Calculated properties

r2SCAN meta-GGA run on BaTb2PdO5 in P4/mbm finished: frequency of the strongest IR mode = 602 1/cm, IR intensity of the most intense mode = 1410 km/mol, combined IR intensity of all vibrational modes = 6917 km/mol, highest infrared-active longitudinal optical mode frequency = 707 1/cm